Calculated properties

1. non-crystalline Ge26Te40Se34: r2SCAN+rVV10 (remark: a learned potential made the glass) mass density 4.841 g cm⁻³, Young's modulus of elasticity 17.167 GPa, average coordination number Z 2.553, average nearest-neighbor bond length 2.526 Å, per-atom formation energy -0.069 eV atom⁻¹
2. FeMn2O5 [Cmcm, orthorhombic]: HSE max abs(m) in Fe atomic spheres 3.92 μB, max abs(m) in Mn atomic spheres 3.04 μB, max abs(m) in O atomic spheres 0.19 μB
3. Pb3Te4 [R-3m, rhombohedral]: TM (remark: doubtful: it includes the strain energy of another functional's geometry) formation energy from the elements -0.21 eV atom⁻¹
4. cubic TiN(100)/orthorhombic MoO3(100) interface: r2SCAN+rVV10 with HSE06 band edges (remark: this method failed a lab check: a barrier's change between two metals on one substrate) electron Schottky barrier 0.268 eV, hole Schottky barrier 2.94 eV
5. RhCsTe2 [R-3m, rhombohedral]: r2SCAN shifted to the HSE06 gap+SOC calculated onset–gap separation (E_onset − E_gap) 0.20 eV, direct optical absorption onset E_onset at 10 μm⁻¹ 1.52 eV, α at 589 nm (direct transitions only) 46 per μm, photovoltaic efficiency limit of a 0.5 μm film from direct optical transitions 25.4 %
6. half-Heusler NiZrGe, (001)-plane biaxial strain: -1.5%: HSE calculated band gap 0.79 eV
7. VNbF6 [P-1, triclinic]: r2SCAN+U and HSE06 max. polar LO freq. 652 1/cm
8. BiY3O6 [R-3, rhombohedral], p-type transport: r2SCAN+SOC maximum power factor per unit relaxation time (PF/τ) at 300 K 14 ×10¹⁰ W/(m K² s), maximum power factor per unit relaxation time (PF/τ) at 600 K 16 ×10¹⁰ W/(m K² s), maximum power factor per unit relaxation time (PF/τ) at 900 K 14 ×10¹⁰ W/(m K² s)
9. GaNiO3 [P-1, triclinic], temperature: 300 K: r2SCAN+U intragranular κ_lat along the a axis (grain size 100 nm) 8.4 W/mK, intragrain lattice thermal conductivity along b for a grain size of 100 nm 8.0 W/mK, intragranular κ_lat along the c axis (grain size 100 nm) 8.8 W/mK
10. Au2SmLiP2 [P-3m1, trigonal]: GGA-PBEsol calculated band gap 0.00 eV
11. UGaCsBr6 [P-31c, trigonal]: HSE calculated Eg (direct) 2.64 eV
12. TiPdF6 [R-3, rhombohedral]: r²SCAN hull distance 0.0 meV per atom, crystal binding energy relative to isolated atoms 4.58 eV atom⁻¹, ρ 4.12 g cm⁻³
13. RuCoS2 [P-4m2, tetragonal]: r2SCAN+rVV10 reflectivity at 450 nm 45 %, reflectivity at 550 nm 49 %, reflectivity at 633 nm 47 %, reflectivity at 650 nm 47 %
14. BiNdBa2O6 [C2/m, monoclinic]: HSE ion-clamped dielectric constant 4.15, real part of the refractive index 2.04, birefringence 0.020, reflectance in the transparent region below the gap 0.117, electronic polarizability αe 20.4 Å³ per formula unit
15. AlBi2O5 [Pmc21, orthorhombic], non-spin-polarized: r2SCAN+U+rVV10 formation energy from the elements -1.89 eV atom⁻¹
16. PtNi5 [Cm, monoclinic]: r²SCAN Pt atomic magnetic moment μ(Pt) 0.32 μB